Simulation summary

## Al1 Cu1 Ti1 (space group P4/nmm), lattice fixed to that of VCuAl
HISS results
calculated band gap: 0.00 eV